DFT results

Crystal  Space group  Case  Theory  Remark  Result
CdBe4Te5  P-4m2  -  r2SCAN+rVV10, from the elastic constants  -  polycrystalline longitudinal sound velocity 4.33 km s⁻¹; polycrystalline transverse sound velocity 2.47 km s⁻¹; elastic Debye temperature 279 K
monoclinic Ti₂Te₂O₅F₅  P2₁/m, monoclinic  -  r2SCAN+U+rVV10  -  CB effective mass m_n* within the layers 12 mₑ; electron effective mass for density of states calculations 9.2 mₑ; CB effective density of states at room temperature 7e+20 per cm³; ΔE to next CB (same spin) 0.00 eV; ΔE from CBM to opposite-spin CBM 0.03 eV; hole effective mass m_p* 8.6 mₑ
tetragonal aluminum americium telluride (Al₂AmTe₄)  P4/nbm, tetragonal  -  r2SCAN+rVV10  -  electron effective mass 0.25 mₑ
rhombohedral TlRb₂AsF₆  R3, rhombohedral  -  r2SCAN meta-GGA  -  V_zz(Tl) -10.8 ×10²¹ V/m²; EFG asymmetry parameter η at the Tl site 0.00; V_zz(As) -20.6 ×10²¹ V/m²; EFG asymmetry parameter η at the As site 0.00; absolute value of eQV_zz/h at the arsenic nucleus 155 MHz; highest pure quadrupole resonance frequency of arsenic 77.5 MHz
orthorhombic calcium copper germanide (Ca₄Cu₃Ge)  Pmm2, orthorhombic  -  r2SCAN meta-GGA  -  density of states at the Fermi level 0.51 per eV per atom
Hf2CoAs2  P63/mmc  -  r2SCAN meta-GGA  -  absolute value of eQV_zz/h at the cobalt nucleus 64.7 MHz; highest pure quadrupole resonance frequency of cobalt 13.9 MHz
cubic calcium aluminum niobium oxide (Ca₂AlNbO₆)  Fm3̄m, cubic  (100) face  band alignment in G0W0 (on r2SCAN's bands)  from the mean of two faces 0.7 eV apart; about 1.6 eV more on a face of like energy; the crystal distorts in a learned potential  G0W0 electron affinity of the most stable surface 1.43 eV
NiRu2  Cmcm  -  r2SCAN meta-GGA  -  nickel 3d occupation number per atom 8.8; nickel 3d band centre (filled states only, Fermi level at zero) -2.28 eV; ruthenium 4d occupation number per atom 7.2; ruthenium 4d band centre (filled states only, Fermi level at zero) -3.43 eV
C12H12Br6N6Re  P-1  -  r2SCAN+rVV10 shifted to the HSE06 gap  -  long-wavelength refractive index 1.94; optical dielectric constant 3.78; refractive index at a wavelength of 589 nm 2.02; long-wavelength refractive-index anisotropy 0.308; birefringence at 589 nm 0.350; constringence 16
orthorhombic gadolinium rhenium boride (Gd₂ReB₆)  Pbam, orthorhombic  Mössbauer signal from 155Gd nuclei  r2SCAN meta-GGA  -  average Mössbauer isomer shift (IS) referenced to a source in a matrix of SmPd₃ 0.41 mm/s
tetragonal lithium beryllium phosphide (LiBeP)  P4/nmm, tetragonal  600 K  r2SCAN meta-GGA  -  a-axis lattice thermal conductivity 4.8 W m-1 K-1; κ_L along b 4.8 W m-1 K-1; lattice thermal conductivity along the c axis 2.4 W m-1 K-1
orthorhombic Al₂In₃P₄Sb  Imm2, orthorhombic  -  DFT (PBEsol)  -  theoretical min. direct gap 0.518 eV